First-principles data

According to r2SCAN with HSE06 band edges, Ta_Sn in rutile tin dioxide (Δμ at the growth limit of lowest defect ΔHf) (remark: further charges may be stable) has an E_form at the VBM (q = +1) of -2.73 eV and an E_form at the VBM (q = 0) of 0.09 eV. At the r2SCAN+U level, LiPbCeBr6 (P-31c) shows a distance between the nearest lithium and bromine atoms of 2.77 Å, a distance between the nearest cerium and bromine atoms of 2.92 Å and a distance between the nearest lead and bromine atoms of 3.05 Å. At the r2SCAN level, barium titanate (BaTiO3) (C2/c) shows an average frequency weighted by the Ba partial VDOS of 104 cm-1, an average frequency weighted by the Ti partial VDOS of 333 cm-1 and an average frequency weighted by the O partial VDOS of 392 cm-1. At the r2SCAN level, Hf2ZrCo2Si3 (Cmcm) shows a ρλ along the worst axis of 31.3 ×10⁻¹⁶ Ω m² and a current spin polarization of 18 %. At the r2SCAN level, CaCuPtSi2 (I-4m2) (+2.4% biaxial strain in the (001) plane, other dimensions held) shows a lowest zone-centre optic mode frequency (negative when imaginary) of 75.24 cm-1. At the r2SCAN level, Sc6Pd5Sn (Cmmm) shows a lightness in the CIE L*a*b* color space of 67, an a* of 9, a CIELAB b* of 13 and a CIELAB chroma C* of 16. At the r2SCAN+rVV10 level, a-Ta2O5–BaO–La2O3–SiO2 (46.2 mol% Ta2O5, 30.8 mol% BaO, 7.7 mol% La2O3, 15.4 mol% SiO2) (remark: a learned potential made the glass) shows a dens. of 6.82 g/cm^3. According to r2SCAN, TlPd2Se3 (P-3m1) has a static k value of 27.6. At the r2SCANh level, LiSr2Al(CN2)4 (Pbcn) shows a formation energy from the elements of -0.78 eV per atom. At the r2SCAN level, Nb5Pd4As4 (I4/m) shows a C16 of 4.4 GPa. According to r2SCAN, MgHf2Mo (P4/mmm) has a Hf 5d PDOS at EF (states/eV/Hf atom) of 0.74 and a Mo 4d PDOS at EF (states/eV/Mo atom) of 0.84. At the r2SCAN level, Au2CuAl (Fm-3m) shows an optical absorption per unit volume of a small spherical particle in water between 400 and 700 nm of 22 μm²/μm³ and an optical absorption per unit volume of a small spherical particle in water between 700 and 1350 nm of 1.4 μm²/μm³. At the r2SCAN level, V5GaC2 (Immm) shows a mass per unit volume of 6.39 g/cm^3, an E_hull (compound itself excluded from the hull) of 43 meV atom⁻¹, a crystal binding energy relative to isolated atoms of 5.64 eV per atom and a DOS(EF) of 0.39 per eV per atom. At the PBEsol level, Fr2RbH3 (I4/mmm) shows a static k value of 11.6. According to r2SCAN+rVV10, AuNbSe4 (P21/c) has a magnetic moment per atom of 0.00 μB per atom. At the r2SCAN level, Ca3Ni4P4 (Immm) shows a bare Drude plasma energy of 3.61 eV, a minimum unscreened plasma energy over polarizations of 3.26 eV, a lowest volume plasmon energy Ep of 17.28 eV, a solar-weighted absorptance of an optically thick sample of 50 %, a T_lum (film thickness 10 nm) of 40 % and a hyperbolic bandwidth of 0.00 eV. At the PBEsol level, TaNi6Sb (P4/mmm) (remark: without LO-TO splitting) shows a highest optical phonon frequency at Γ of 256 cm-1. At the r2SCAN level, CaHfV2O8 (I-4) shows a magnetic moment per atom of 0.00 μB per atom. At the r2SCAN level, AcRhPuO6 (P312) shows a local magnetic moment on Rh of -0.09 μB, a local magnetic moment on Pu of 2.21 μB and a local magnetic moment on O of -0.08 μB. According to r2SCAN, FeZn7 (Fm-3m) has a bulk modulus of 102 GPa. According to WC, Pb_Sn (site 1 of 2) in La8Sn5P (I-4) (1 out of 10) has an electronic density of states near the Fermi level (within about 0.4 eV) of 0.758 states/eV per atom. According to r2SCAN+rVV10, the (100) surface of Ba2SrMgTe2S3 (P21/m) (remark: perhaps lowered by a distortion) has an E_surf of 0.41 J/m^2. According to HSEsol, Cu2Al2Si3P4Se4 (P-4) has a theoretical Eg (direct) of 1.84 eV, a mass per unit volume of 3.92 g/cm^3 and an E_hull (compound itself excluded from the hull) of 35 meV atom⁻¹. According to r2SCAN shifted to the HSE06 gap, HoPdSb (F-43m) (remark: 4f levels left out) has a long-wavelength limit of the optical refractive index n∞ of 3.88, an ε∞ of 15.1, a refractive index n (λ = 589 nm) of 4.39, a lowest photon energy with direct absorption coefficient α_dir ≥ 1 μm⁻¹ of 1.31 eV, a theoretical energy difference ΔE (absorption onset minus band gap) of 0.88 eV and a lowest photon energy with direct absorption coefficient α_dir ≥ 10 μm⁻¹ of 1.41 eV. At the r2SCAN level, the (010) surface of CrB-type calcium monosilicide (Ca-terminated, with Si beneath) shows an azimuthally averaged tensile surface stress of 0.8 N/m. According to r2SCAN, TmZrSb (I4/mmm) has a Sb 5p PDOS per atom integrated over occupied states of 3.7 and a barycentre of the filled part of the Sb 5p band referenced to the Fermi energy of -3.39 eV. At the r2SCAN+rVV10 level, GdSI (Pmmn) shows a √⟨u²⟩ per Cartesian component for Gd at 298 K of 0.110 Å, a √⟨u²⟩ per Cartesian component for S at 298 K of 0.111 Å and a √⟨u²⟩ per Cartesian component for I at 298 K of 0.173 Å. According to r2SCAN shifted to the HSE06 gap with spin–orbit coupling, Rb2PbUO6 (Fm-3m) has a long-wavelength limit of the optical refractive index n∞ of 2.24, an ε∞ of 5.02, a refractive index n (λ = 589 nm) of 2.41, a lowest photon energy with direct absorption coefficient α_dir ≥ 1 μm⁻¹ of 2.64 eV, a theoretical energy difference ΔE (absorption onset minus band gap) of 0.05 eV and a lowest photon energy with direct absorption coefficient α_dir ≥ 10 μm⁻¹ of 2.87 eV. According to PET-MAD-S 1.6 (machine-learned potential), BeZn2Te3 (P3m1) has an orientation-averaged phonon thermal conductivity at 300 K of 22.03 W m-1 K-1, an in-plane (⊥ c) lattice thermal conductivity at 300 K of 22.77 W m-1 K-1, a c-axis component of the lattice thermal conductivity tensor at 300 K of 20.55 W m-1 K-1 and a directionally averaged lattice thermal conductivity at 300 K without isotope scattering of 23.12 W m-1 K-1. At the PBEsol level, Mg2Cd3ZnTe6 (C222) (remark: doubtful) shows a direction-averaged optical dielectric constant of 7.589, an orientation-averaged phonon thermal conductivity at 300 K of 4.351 W m-1 K-1, a directionally averaged lattice thermal conductivity at 300 K without isotope scattering of 4.415 W m-1 K-1 and a direction-averaged n(0) of 2.755. At the HSE06 level, K2InPuF8 (I-4m2) shows a theoretical Eg (direct) of 2.94 eV. At the HSE06 level, NdCrTeO6 (P-31c) (remark: 4f levels left out) shows a theoretical VBM–CBM gap of 4.46 eV.